First-principles data

- orthorhombic ZrW2MoS8 (space group Pmm2): rev-vdW-DF2 cell volume V (Z = 1) 225.5 Å³
- monoclinic Ta5NbN6 (space group Cm): GGA-PBEsol volume of the conventional unit cell (24 atoms) 269.3 Å³